Computed values

LiRaF3 (P6_3/mmc, No. 194) by r2SCAN => static ε_r 13
rhombohedral GeSe (R3m, No. 160) by r2SCAN+rVV10 => static ε_r 60
Be3ZnSe4 (R3m, No. 160) by PBEsol => static ε_r 8
HgGa2S4 (I-4, No. 82), at the lattice parameters of HgGa2Se4 by PBE (remark: doubtful) => static ε_r 15
KAlTe2 (I4/mcm, No. 140), (001) biaxial strain, ε = -1% by PBEsol => static ε_r 10
LuAlF6 (R-3, No. 148) by r2SCAN+rVV10 => static ε_r 6
arsenopyrite-type RuSbTe (P2_1/c, No. 14) by r2SCAN => static ε_r 27
Rb2CuRhCl6 (P-3m1, No. 164) by r2SCAN+rVV10 => static ε_r 8
CaF2 (Pmc2_1, No. 26), sheared by +2.25% between the [100] and [010] axes by PBE => static ε_r 9 [measured: unstrained CaF2 (fluorite, Fm-3m): static permittivity = 6.76 (at 1 MHz)]
CdCN2 (C2/m, No. 12) by PBEsol => static ε_r 12
Na2ZnGeO4 (Pc, No. 7) by r2SCAN => static ε_r 6
rutile HfO2 (P42/mnm) by PBEsol => static ε_r 26 [measured: HfO2 (phase not stated): static permittivity = 25 (gate dielectric)]